## La2RhIr4B4 (Fmmm)
r2SCAN results
avg. Bader vol. (La): 19.3 Å³
avg. Bader vol. (Rh): 17.3 Å³
avg. Bader vol. (Ir): 17.7 Å³
avg. Bader vol. (B): 8.2 Å³